First-principles data

## A15 V₃Ni
r2SCAN+rVV10 results
volume of the conventional unit cell (Z = 2): 98.83 Å³

## KPbIrH₆ (F4̄3m, no. 216)
HSE06 hybrid DFT results
cell volume V: 458.6 Å³
number of atoms in the cell: 36

## NbAu₇ (Fm3̄m, no. 225)
r2SCAN meta-GGA results
cell volume: 569.0 Å³
number of formula units Z: 4

## HgPt(CN)₂ (I4/mmm, no. 139)
r2SCAN+rVV10 results
cell volume (12 atoms): 192.2 Å³
volume per atom: 16.02 Å³

## NO₃Cl (Cmc2₁, no. 36)
rev-vdW-DF2 results
conventional cell volume: 326.6 Å³
number of formula units Z: 4

## NiIn₂O₅ (P2₁/c, no. 14)
r2SCAN+U results
volume of the unit cell: 361.6 Å³
number of formula units Z: 4

## La₃As₂S (P3̄m1, no. 164)
DFT (PBEsol) results
unit cell volume: 163.1 Å³
number of atoms in the cell: 6

## Cu4SnGe (Cmcm)
r2SCAN meta-GGA results
conventional cell volume: 345.4 Å³
number of atoms in the cell: 24
volume per atom: 14.39 Å³

## alpha-Li₂O
DFT (PBE) results
unit cell volume: 101.1 Å³
number of formula units Z: 4
volume per atom: 8.421 Å³

## ZnYPd₂ (P4/mmm, no. 123)
PET-OMat-S (machine-learned potential) results
cell volume V: 72.45 Å³
number of atoms in the cell: 4

## ordered In₀.₆Al₀.₄P₀.₈Sb₀.₂ (Imm2, no. 44)
r2SCAN meta-GGA results
unit cell volume (20 atoms): 503.5 Å³

## CuAuZnSiSe₄ (I4̄, no. 82)
BEEF-vdW results
conventional cell volume: 381.1 Å³
number of atoms in the cell: 16